DFT results

Compound & Space group & System & Method & Remark & Relative energy vs. C2/m ordering [meV per atom] \\
\hline
ordered CdS0.4Se0.4Te0.2 & P1, #1 & Cm-type order, 58% pairs of dissimilar atoms & HSEsol & doubtful: it includes the strain energy of another functional's geometry & 0.209 \\